- Y3CuGa2Al3 (P-62m): BLYP unit cell volume 187.8 Å³, number of atoms in the cell 9, volume per atom 20.86 Å³
- CaCN2 (R-3m): r²SCAN unit cell volume (hexagonal axes) 174.7 Å³, number of formula units Z 3